Calculated properties

According to r²SCAN, K2PbSnGeSe4 in #8 has a unit-cell edge length a of 17.38 angstrom, a b lattice parameter of 4.089 angstrom, a unit cell dimension c of 8.575 angstrom, a D_calc of 4.921 g/cc, a mean nearest-neighbor separation of 2.808 angstrom and an angle β between the conventional lattice vectors a and c of 118.6 degrees. According to GGA-PBEsol, In2TaNbO8 in P2 (+2.4% biaxial strain in the (010) plane) has a unit-cell edge length a of 4.961 angstrom, a b lattice parameter of 5.663 angstrom, a unit cell dimension c of 5.282 angstrom, a D_calc of 7.066 g/cc, a mean nearest-neighbor separation of 1.974 angstrom and a minimum first-shell coordination distance d_min of Ta of 1.911 angstrom.